Calculated properties

| formula | symmetry | system | theory | remark | result |
|---|---|---|---|---|---|
| ZrHf3Sb2As2 | P3m1 | - | DFT-r2SCAN | - | energy above the convex hull 0.0 meV atom⁻¹; crystal binding energy relative to isolated atoms 5.43 eV per atom; total density of states (TDOS) at EF 0.25 per eV per atom; bare linear specific-heat coefficient γb 4.72 mJ/(mol K²); volumetric mass density 9.69 g cm⁻³; E_form (SOC) -0.978 eV per atom |
| PdSn3 with Ag substituted for 4 of the 8 Pd atoms and Zn for 12 of the 24 Sn atoms | - | - | DFT-r2SCAN | it fails the test of stability | excess volume relative to the pure elements 6.69 %; enthalpy of formation from the elements -0.0926 eV/atom; E_hull (compound itself excluded from the hull) 0.077 eV/atom |
| GaZrAu2 | Fm-3m | - | DFT-r2SCAN | - | energy above the convex hull 95 meV atom⁻¹; crystal binding energy relative to isolated atoms 4.31 eV per atom; total density of states (TDOS) at EF 0.30 per eV per atom; bare linear specific-heat coefficient γb 2.80 mJ/(mol K²); volumetric mass density 12.71 g cm⁻³; E_form (SOC) -0.484 eV per atom |
| NiTeBr | R3m | - | PBEsol+DMFT | - | γ 6.114 mJ/(mol K²) |
| MnCo3Te4 | P-43m | - | DFT-r2SCAN | - | energy above the convex hull 125 meV atom⁻¹; crystal binding energy relative to isolated atoms 3.43 eV per atom; total density of states (TDOS) at EF 0.15 per eV per atom; bare linear specific-heat coefficient γb 2.88 mJ/(mol K²); volumetric mass density 5.88 g cm⁻³; E_form (SOC) -0.113 eV per atom |
| Co2WTa3 | Fmm2 | - | PBEsol+DMFT | - | γ 12.618 mJ/(mol K²) |
| AlCuY | P-62m | - | DFT-r2SCAN | - | lattice vibrational entropy at 50 K 8.1 J/(mol K); lattice vibrational entropy at 100 K 30.9 J/(mol K); lattice vibrational entropy at 200 K 70.5 J/(mol K); lattice vibrational entropy at 298 K 97.5 J/(mol K); lattice vibrational entropy at 600 K 148.2 J/(mol K); lattice vibrational entropy at 1000 K 186.0 J/(mol K) |
| Ni2MgTeO6 | P2_1/c | - | r²SCAN+U | - | lattice vibrational entropy at 50 K 8 J/(mol K); lattice vibrational entropy at 100 K 38 J/(mol K); lattice vibrational entropy at 200 K 112 J/(mol K); lattice vibrational entropy at 298 K 178 J/(mol K); lattice vibrational entropy at 600 K 326 J/(mol K); lattice vibrational entropy at 1000 K 447 J/(mol K) |
| Ca7Ba2 | P-31m | - | DFT-r2SCAN | - | energy above the convex hull 33 meV atom⁻¹; crystal binding energy relative to isolated atoms 2.04 eV per atom; total density of states (TDOS) at EF 1.20 per eV per atom; bare linear specific-heat coefficient γb 25.47 mJ/(mol K²); volumetric mass density 2.15 g cm⁻³ |
| Rh3W | P6_3/mmc | - | DFT-r2SCAN | - | lattice vibrational entropy at 50 K 7.6 J/(mol K); lattice vibrational entropy at 100 K 36.4 J/(mol K); lattice vibrational entropy at 200 K 88.8 J/(mol K); lattice vibrational entropy at 298 K 125.2 J/(mol K); lattice vibrational entropy at 600 K 192.8 J/(mol K); lattice vibrational entropy at 1000 K 243.2 J/(mol K) |
| Ti8CuC4 | C2/m | - | DFT-r2SCAN | - | energy above the convex hull 84 meV atom⁻¹; crystal binding energy relative to isolated atoms 6.16 eV per atom; total density of states (TDOS) at EF 0.58 per eV per atom; bare linear specific-heat coefficient γb 17.8 mJ/(mol K²); volumetric mass density 4.80 g cm⁻³ |
| GaAl2Zn6V3 | C2/m | (001)-plane biaxial strain: -1.5% | PBEsol+DMFT | - | γ 13.42 mJ/(mol K²) |
| Cu3Pd2 | P4/mmm | - | DFT-r2SCAN | - | energy above the convex hull 8 meV atom⁻¹; crystal binding energy relative to isolated atoms 4.09 eV per atom; total density of states (TDOS) at EF 0.28 per eV per atom; bare linear specific-heat coefficient γb 3.30 mJ/(mol K²); volumetric mass density 10.41 g cm⁻³ |
| Ni2Ca3Si2 | Pbcm | - | DFT-r2SCAN | - | energy above the convex hull 15 meV atom⁻¹; crystal binding energy relative to isolated atoms 4.09 eV per atom; total density of states (TDOS) at EF 0.36 per eV per atom; bare linear specific-heat coefficient γb 5.95 mJ/(mol K²); volumetric mass density 3.52 g cm⁻³ |
| tin ditelluride (SnTe2) | I4/mmm | - | r²SCAN+rVV10 | - | energy above the convex hull 79 meV atom⁻¹; crystal binding energy relative to isolated atoms 2.94 eV per atom; total density of states (TDOS) at EF 0.63 per eV per atom; bare linear specific-heat coefficient γb 4.44 mJ/(mol K²); volumetric mass density 6.59 g cm⁻³; E_form (SOC) -0.114 eV per atom |
| Sn3AlHf2 | Amm2 | - | DFT-r2SCAN | - | energy above the convex hull 45 meV atom⁻¹; crystal binding energy relative to isolated atoms 4.63 eV per atom; total density of states (TDOS) at EF 0.27 per eV per atom; bare linear specific-heat coefficient γb 3.90 mJ/(mol K²); volumetric mass density 9.60 g cm⁻³; E_form (SOC) -0.282 eV per atom |